First-principles data

tetragonal YTiGe (I4/mmm) was studied in r²SCAN, where its C11 equals 144 GPa, its C12 equals 66.8 GPa, its C13 equals 55.4 GPa, its C33 equals 171 GPa, its C44 equals 62.9 GPa and its C66 equals 96.6 GPa. MnCoGe (Pnma) was studied in r²SCAN, where its C44 equals 77.3 GPa, its C55 equals 70.7 GPa and its C66 equals 70.5 GPa. Within r²SCAN, Hf6PdAs2 (P-62m) is found to have a C11 of 244 GPa, a C12 of 98.5 GPa, a C13 of 99.0 GPa, a C33 of 215 GPa and a C44 of 95.5 GPa. Within r²SCAN, orthorhombic La₂NiRhZn₄ (Amm2) is found to have a C44 of 27.1 GPa, a C55 of 36.9 GPa and a C66 of 64.1 GPa. orthorhombic Al₅Si (Cmmm) was studied in r²SCAN, where its C44 equals 36.5 GPa, its C55 equals 30.3 GPa and its C66 equals 38.0 GPa. BaCu2F8 (C2) was studied in r²SCAN, where its C44 equals 25.5 GPa, its C55 equals 25.4 GPa, its C66 equals 10.6 GPa, its C15 equals 10.1 GPa, its C25 equals 5.2 GPa and its C35 equals 10.0 GPa. orthorhombic Cu₂SnSe₂S (Cmc2₁) was studied in r²SCAN, where its C11 equals 108 GPa, its C12 equals 50.1 GPa, its C13 equals 37.7 GPa, its C22 equals 102 GPa, its C23 equals 39.4 GPa and its C33 equals 125 GPa. triclinic Ba₅Mo₂N₇ (P1̄) was studied in r²SCAN, where its C44 equals 30.8 GPa, its C55 equals 20.9 GPa, its C66 equals 30.9 GPa, its C14 equals 3.8 GPa, its C15 equals 7.2 GPa and its C16 equals -3.3 GPa.